With r2SCAN+SOC, we obtain for Au<sub>3</sub>Sn<sub>3</sub>Bi in R-3, #148 a cell volume V (hexagonal axes) of 1119 Å³ and a number of formula units Z of 6.
Calculations on BeZn<sub>4</sub>Se<sub>5</sub> in I-4, #82 with PET-OMat-S+D3(BJ) (machine-learned potential) yield a cell volume V of 426.3 Å³, a number of formula units Z of 2 and a volume per atom of 21.32 Å³.
With HISS, we obtain for MoNiAg<sub>2</sub>Al<sub>6</sub> in Amm2, #38 a cell volume of 297.9 Å³ and a number of atoms in the cell of 20.
Calculations on BaMgIn in Pnma, #62 with r2SCAN yield a volume of the unit cell (12 atoms) of 401.6 Å³.